r2SCAN run on AgGa5S8 [P-4], (101)-oriented surface (remark: may be polar) finished: E_surf = 0.51 J/m2
HSE06@PBE run on rubidium fluosilicate (Rb2SiF6) [Fm-3m], (110)-oriented surface, 5.9 Å slab finished: surface ionization potential (IP) = 9.79 eV
r2SCAN run on Rb3KRh2O6 [C2/m] finished: principal component of the electric field gradient at the potassium site = -1.28 ×10²¹ V/m², EFG asymmetry parameter η at the K site = 0.44, magnitude of the K quadrupole coupling constant = 1.87 MHz, highest nuclear quadrupole resonance frequency of potassium = 0.963 MHz, principal component of the electric field gradient at the rhodium site = -28.0 ×10²¹ V/m², EFG asymmetry parameter η at the Rh site = 0.56
r²SCAN with HSE06 band edges run on moganite (SiO2) [C2/c], C on O's site, site 8f at 0.21 0.43 0.69, in the growth that favours it most (remark: further charges may be stable) finished: E_form (EF at midgap) = 4.01 eV
r²SCAN with spin–orbit coupling run on SrMg2WN4 [Pmn21], electrons in the conduction band finished: thermopower S with 1e+18 carriers/cm³ at 600 K = -579 uV/K, thermopower S with 1e+19 carriers/cm³ at 600 K = -382 uV/K, thermopower S with 1e+20 carriers/cm³ at 600 K = -191 uV/K, thermopower S with 1e+21 carriers/cm³ at 600 K = -59 uV/K
PET-OMat-S (machine-learned potential) run on ordered Cd3SnS2Te1.5Se0.5 [Fmm2] finished: volume per atom = 25.2 A^3/atom
LDA run on Co4Ag2AlSn [P4/mmm], 1 + 1 superlattice (remark: doubtful) finished: bulk modulus B0 = 183 GPa
MACE-MPA-0 (machine-learned potential) run on NaTlS [P3m1] finished: G_Hill = 4.58 GPa, VRH Young's modulus = 12.47 GPa, elastic stiffness c11 = 27.73 GPa, elastic stiffness c12 = 9.64 GPa, elastic stiffness c13 = 9.51 GPa, elastic stiffness c33 = 21.97 GPa